Calculated properties

| formula | symmetry | functional | result |
|---|---|---|---|
| InGa₂Al₂Sb₅ | R3m | PET-OMat-S+D3(BJ) (machine-learned potential) | unit cell volume (hexagonal axes, 30 atoms) 904.6 Å³ |
| RbF·H₂O | Pnma | r2SCAN+rVV10 | unit cell volume (20 atoms) 269.0 Å³ |